First-principles data

Calculations on Ba6TlSb2I3 in C2/m with r²SCAN+rVV10 yield a principal EFG component Vzz at the Tl site of -53.5 ×10²¹ V/m², a Tl-site field-gradient asymmetry parameter of 0.19, a principal EFG component Vzz at the Sb site of 4.28 ×10²¹ V/m², a Sb-site field-gradient asymmetry parameter of 0.51, a magnitude of the Sb quadrupole coupling constant of 56.3 MHz and a highest-frequency Sb NQR line of 16.1 MHz.
With DFT (r2SCAN), we obtain for monoclinic IrK2O6Tl2 in C2/m, monoclinic a mean Bader charge on potassium atoms of 0.85 e, a mean Bader charge on thallium atoms of 1.34 e, a mean Bader charge on iridium atoms of 1.93 e and a mean Bader charge on oxygen atoms of -1.05 e.
Calculations on orthorhombic CoNV3 in Cmcm, orthorhombic with DFT (r2SCAN) yield an elastic stiffness constant C44 of 99.5 GPa, an elastic stiffness constant C55 of 119 GPa and an elastic stiffness constant C66 of 136 GPa.
With r²SCAN+rVV10, we obtain for K2Th2PuTe6 in C2/m a computed band gap of 0.0 eV.
Calculations on monoclinic PtS8Ti4 in C2/m, monoclinic with DFT (r2SCAN) yield a mean Bader charge on platinum atoms of 0.35 e, a mean Bader charge on titanium atoms of 1.78 e and a mean Bader charge on sulfur atoms of -0.93 e.
With hybrid DFT (HSE06), we obtain for N in an interstitial position in melt-quenched amorphous SiO2 (mean over sites) (remark: this method failed its lab check; a learned potential made the glass; HSE06 spreads holes too much in silica) a charge-state transition level (+1/0) referenced to the VBM of 2.22 eV, a charge-state transition level (+1/0) under the CBM of 5.27 eV, a charge-state transition level (0/-1) referenced to the VBM of 4.78 eV, a charge-state transition level (0/-1) under the CBM of 2.71 eV, a charge-state transition level (-1/-2) referenced to the VBM of 5.96 eV and a charge-state transition level (-1/-2) under the CBM of 1.53 eV.
With r²SCAN+rVV10, we obtain for a rock-salt CaTe(110) slab (top layer a half layer of CaTe, then CaTe) a directionally averaged tensile surface stress of 0.4 N/m.
With DFT (r2SCAN), we obtain for the 119Sn Mössbauer spectrum of tetragonal BaFeSn3 in I4mm, tetragonal an average isomer shift relative to CaSnO3 or SnO2 of 2.21 mm/s.